Calculated properties

We ran LDA on PtKRbH2 [#160] (remark: without LO-TO splitting) and found that its maximum zone-center phonon frequency (no LO-TO splitting) is 2075 cm⁻¹.